{"formula": "Y₄GeSiC", "sg": "#63", "xc": "r²SCAN", "(ρλ)_max (worst transport axis) [×10⁻¹⁶ Ω m²]": 143}
{"formula": "Ba₂Rh₂GeSi", "sg": "#99", "xc": "r²SCAN+rVV10", "B0 [GPa]": 34}
{"formula": "La₃YP₄", "sg": "#13", "xc": "r²SCAN+rVV10", "avg. Bader vol. (La) [Å^3]": 22.0, "avg. Bader vol. (Y) [Å^3]": 16.0, "avg. Bader vol. (P) [Å^3]": 32.4}
{"formula": "Sr3SnAs4", "sg": "Pnma", "case": "S on As's site, site 4c at 0.18 0.25 0.79, in the growth that favours it most", "xc": "r²SCAN+rVV10 with HSE06 band edges", "remark": "further charges may be stable", "formation energy (charge +1, Fermi level at VBM) [eV]": 0.30}
{"formula": "SrYCuSe₃", "sg": "#63", "xc": "r²SCAN + spin-orbit coupling", "thermoelectric power of the undoped crystal at 600 K with density-of-states scattering [uV/K]": -616, "thermoelectric power of the undoped crystal at 900 K with density-of-states scattering [uV/K]": -548}
{"formula": "BaMn(BO₃)₂", "sg": "#148", "case": "T/K = 600", "xc": "r²SCAN+U", "lattice thermal conductivity along the a axis [W m-1 K-1]": 4.3, "lattice thermal conductivity along the b axis [W m-1 K-1]": 4.3, "lattice thermal conductivity along the c axis [W m-1 K-1]": 1.5}
{"formula": "Mo2SeS3", "sg": "P-6m2", "xc": "r²SCAN+rVV10", "ratio of bulk to shear moduli (K/G)": 1.45, "speed of sound (longitudinal) [km s⁻¹]": 4.44, "transverse acoustic velocity [km s⁻¹]": 2.66, "mean sound velocity vm [km s⁻¹]": 2.94, "characteristic Debye temperature Θ [K]": 330, "κL,min [W m-1 K-1]": 0.77}
{"formula": "Sr2YMn3O8", "sg": "P4/mmm", "xc": "r²SCAN+U", "EFG tensor eigenvalue Vzz for Sr [×10²¹ V/m²]": 4.53, "η of the EFG at Sr": 0.00, "abs(CQ) for Sr [MHz]": 33.4, "highest Sr NQR frequency [MHz]": 5.57, "EFG tensor eigenvalue Vzz for Y [×10²¹ V/m²]": -1.60, "η of the EFG at Y": 0.00}
{"formula": "Ge2STe", "sg": "Pmc21", "case": "sheet, 4 layers", "xc": "r²SCAN+rVV10", "cleavage energy Ecl [J/m2]": 0.5}
{"formula": "YNiAl", "sg": "P-62m", "xc": "r²SCAN", "resistivity at 300 K with current parallel to a [micro-ohm cm]": 58, "electrical resistivity along the c axis at 300 K [micro-ohm cm]": 24}
{"formula": "Ba₂Ca₂As₂O", "sg": "#139", "case": "T/K = 600", "xc": "r²SCAN+rVV10", "median speed of heat-carrying phonons along the lowest-κ direction [km s⁻¹]": 1.7, "median lifetime of the phonons responsible for heat conduction along the hardest heat-flow direction [ps]": 13}
{"formula": "Pd5Ge", "sg": "Cmmm", "xc": "r²SCAN", "elastic modulus c11 [GPa]": 211, "elastic modulus c12 [GPa]": 176, "elastic modulus c13 [GPa]": 144, "elastic modulus c22 [GPa]": 199, "elastic modulus c23 [GPa]": 177, "elastic modulus c33 [GPa]": 202}
{"formula": "Sc₃Ir₂Zn", "sg": "#65", "xc": "r²SCAN", "EFG tensor eigenvalue Vzz for Zn [×10²¹ V/m²]": -2.61, "η of the EFG at Zn": 0.03, "abs(CQ) for Zn [MHz]": 7.69, "highest Zn NQR frequency [MHz]": 2.31}
{"formula": "Ca₃PbTe₄", "sg": "#47", "xc": "r²SCAN+rVV10", "electron DOS effective mass [m_e]": 0.89, "Nc at 300 K [cm^-3]": 2.1e+19, "energy separation to the next conduction band [eV]": 0.39, "hole effective mass [m_e]": 0.22, "hole density-of-states effective mass [m_e]": 0.75, "valence-band effective DOS at 300 K [cm^-3]": 1.6e+19}
{"formula": "VIrAl2", "sg": "Fm-3m", "xc": "r²SCAN", "m(V) [Bohr magnetons]": 2.26, "m(Ir) [Bohr magnetons]": 0.13}
{"formula": "Ra2PaP3", "sg": "C2/m", "xc": "r²SCAN+rVV10", "Pa 6d orbital occupancy per atom": 2.9, "Pa 5f orbital occupancy per atom": 1.6, "Pa 5f-band center vs. VBM (occupied states) [eV]": -0.77, "P 3p orbital occupancy per atom": 4.2, "P 3p-band center vs. VBM (occupied states) [eV]": -1.35}